First-principles data

Q: What does r2SCAN+rVV10 give for As1 Cu1 Ge1 Ni1 (space group R-3m)?
A: The net moment per formula unit is 0.00 μB.

Q: What does r2SCAN+rVV10 give for Ba12 Ga3 O4 (space group Im-3)?
A: The net moment per formula unit is 0.00 μB.

Task: estimate the r2SCAN+U result for Co2 F3 Li6 Ni1 O6 (space group P2_1/c).
Answer: net moment per formula unit 0.00 μB

Q: What does DFT-r2SCAN give for Ir2 Mg1 Sn2 (space group P-3m1)?
A: The net moment per formula unit is 0.00 μB.